DFT results

With DFT-PBE, we obtain for CaSO3 (space group Pnma) a unit cell volume (20 atoms) of 287.4 Å³.